Computed values

According to r2SCAN meta-GGA, GaCrV3Se8 (R3m, rhombohedral) has a Cv (T = 50 K) of 84 J/(mol K), a Cv (T = 100 K) of 199 J/(mol K), a Cv (T = 200 K) of 281 J/(mol K), a Cv (T = 298 K) of 303 J/(mol K), a Cv (T = 600 K) of 318 J/(mol K) and a Cv (T = 1000 K) of 322 J/(mol K).

According to r2SCAN meta-GGA, Nd5Ge3C (P6_3/mcm, hexagonal) has an energy above the convex hull of 86 meV per atom, a total DOS at the Fermi energy of 0.93 per eV per atom, a Sommerfeld constant without mass enhancement of 19.80 mJ/(mol K²) and a D_calc of 6.88 g/cc.

According to r²SCAN+rVV10, Ba4OCl6 (P63mc) has a Cv (T = 50 K) of 111 J/(mol K), a Cv (T = 100 K) of 198 J/(mol K), a Cv (T = 200 K) of 249 J/(mol K), a Cv (T = 298 K) of 262 J/(mol K), a Cv (T = 600 K) of 271 J/(mol K) and a Cv (T = 1000 K) of 273 J/(mol K).

At the r²SCAN+rVV10 level, La2FeCo (R3m) shows an energy above the convex hull of 179 meV per atom, a cohesion energy of 4.52 eV/atom, a total DOS at the Fermi energy of 0.65 per eV per atom, a Sommerfeld constant without mass enhancement of 6.08 mJ/(mol K²) and a D_calc of 6.29 g/cc.

According to r2SCAN meta-GGA, SrPdCuAl (R3m, rhombohedral) has an energy above the convex hull of 9 meV per atom, a cohesion energy of 3.87 eV/atom, a total DOS at the Fermi energy of 0.47 per eV per atom, a Sommerfeld constant without mass enhancement of 4.40 mJ/(mol K²) and a D_calc of 5.40 g/cc.

At the PBEsol+DMFT level, Y3Ru2Ag (P4/mmm, tetragonal) shows a γel of 7.248 mJ/(mol K²).

At the r2SCAN meta-GGA level, CeRuPO (P4/nmm, tetragonal) shows an energy above the convex hull of 0.0 meV per atom, a cohesion energy of 6.35 eV/atom, a total DOS at the Fermi energy of 0.64 per eV per atom, a Sommerfeld constant without mass enhancement of 6.00 mJ/(mol K²) and a D_calc of 7.37 g/cc. As measured, it has a Sommerfeld coefficient of 76.8 mJ/(mol K²) (ZrCuSiAs type).

At the r2SCAN meta-GGA level, Ag5Au (Amm2) shows an energy above the convex hull of 14 meV per atom, a cohesion energy of 2.99 eV/atom, a total DOS at the Fermi energy of 0.28 per eV per atom, a Sommerfeld constant without mass enhancement of 3.90 mJ/(mol K²), a D_calc of 11.74 g/cc and a formation energy with SOC of -0.027 eV/atom.

According to r²SCAN+rVV10, non-crystalline (Al2O3)0.439(SiO2)0.36(TiO2)0.201 (remark: a learned potential made the glass) has a vibrational entropy S_vib at 300 K of 1.65 k_B per atom and a zero-point vibrational energy (ZPVE) of 92.7 meV per atom.

At the r2SCAN meta-GGA level, Nb6WIr (Amm2, orthorhombic) shows an energy above the convex hull of 30 meV per atom, a cohesion energy of 6.94 eV/atom, a total DOS at the Fermi energy of 0.52 per eV per atom, a Sommerfeld constant without mass enhancement of 9.76 mJ/(mol K²), a D_calc of 11.36 g/cc and a formation energy with SOC of -0.229 eV/atom.

According to r2SCAN meta-GGA, Ni3RhSe4 (P-43m, cubic) has an energy above the convex hull of 103 meV per atom, a cohesion energy of 3.97 eV/atom, a total DOS at the Fermi energy of 0.75 per eV per atom, a Sommerfeld constant without mass enhancement of 14.08 mJ/(mol K²) and a D_calc of 6.81 g/cc.

According to r2SCAN meta-GGA, Na5Cd3F12 (P-62m, hexagonal) has an energy above the convex hull of 43 meV per atom, a cohesion energy of 3.51 eV/atom, a total DOS at the Fermi energy of 0.50 per eV per atom, a Sommerfeld constant without mass enhancement of 23.4 mJ/(mol K²) and a D_calc of 4.18 g/cc.

At the r2SCAN meta-GGA level, Hf6RuAl2 (P-62m) shows an energy above the convex hull of 43 meV per atom, a cohesion energy of 6.12 eV/atom, a total DOS at the Fermi energy of 0.92 per eV per atom, a Sommerfeld constant without mass enhancement of 19.53 mJ/(mol K²), a D_calc of 11.39 g/cc and a formation energy with SOC of -0.385 eV/atom.

According to PBEsol+DMFT, Sr2Ti2O5 (Pmmm, orthorhombic) has a γel of 13.905 mJ/(mol K²).

At the r2SCAN meta-GGA level, La3Cu3Ag (C2/m) shows an energy above the convex hull of 41 meV per atom, a cohesion energy of 3.93 eV/atom, a total DOS at the Fermi energy of 0.77 per eV per atom, a Sommerfeld constant without mass enhancement of 12.67 mJ/(mol K²) and a D_calc of 7.09 g/cc.

According to r²SCAN+U, ErCrTeO6 (P-31c) has a Cv (T = 50 K) of 21.6 J/(mol K), a Cv (T = 100 K) of 58.5 J/(mol K), a Cv (T = 200 K) of 123.3 J/(mol K), a Cv (T = 298 K) of 162.9 J/(mol K), a Cv (T = 600 K) of 205.2 J/(mol K) and a Cv (T = 1000 K) of 216.9 J/(mol K).

At the PBEsol+DMFT level, the (110) surface of Nb2CrRu (P4/mmm, tetragonal) (film thickness 8.7 Å) shows a γel of 17.024 mJ/(mol K²).

At the PBEsol+DMFT level, NiCuAl (Imma) shows a γel of 4.818 mJ/(mol K²).

According to r2SCAN meta-GGA, Li2Mg2Si4O11 (P-1, triclinic) has a phonon entropy Sph(50 K) of 11 J/(mol K), a phonon entropy Sph(100 K) of 53 J/(mol K), a phonon entropy Sph(200 K) of 169 J/(mol K), a phonon entropy Sph(298 K) of 277 J/(mol K), a phonon entropy Sph(600 K) of 532 J/(mol K) and a phonon entropy Sph(1000 K) of 752 J/(mol K).

At the r2SCAN meta-GGA level, CaLaCu2Ga2 (P-3m1) shows an energy above the convex hull of 55 meV per atom, a cohesion energy of 3.66 eV/atom, a total DOS at the Fermi energy of 0.81 per eV per atom, a Sommerfeld constant without mass enhancement of 11.52 mJ/(mol K²) and a D_calc of 5.71 g/cc.

At the PBEsol+DMFT level, Ti4Al (I4/m, tetragonal) (at the lattice parameters of Zr4Al) shows a γel of 35.905 mJ/(mol K²).

At the r2SCAN meta-GGA level, SrCuGaSi2 (I-4m2) shows an energy above the convex hull of 50 meV per atom, a cohesion energy of 3.92 eV/atom, a total DOS at the Fermi energy of 0.16 per eV per atom, a Sommerfeld constant without mass enhancement of 1.85 mJ/(mol K²) and a D_calc of 4.99 g/cc.

At the r2SCAN meta-GGA level, Ir2O5 (C2/c, monoclinic) shows an energy above the convex hull of 64 meV per atom, a cohesion energy of 4.82 eV/atom, a total DOS at the Fermi energy of 0.40 per eV per atom, a Sommerfeld constant without mass enhancement of 6.65 mJ/(mol K²), a D_calc of 10.41 g/cc and a formation energy with SOC of -0.783 eV/atom.

At the r2SCAN meta-GGA level, NpCu5Al7 (Imm2, orthorhombic) shows an energy above the convex hull of 0.0 meV per atom, a cohesion energy of 4.10 eV/atom, a total DOS at the Fermi energy of 0.24 per eV per atom, a Sommerfeld constant without mass enhancement of 7.3 mJ/(mol K²), a D_calc of 6.46 g/cc and a formation energy with SOC of -0.325 eV/atom.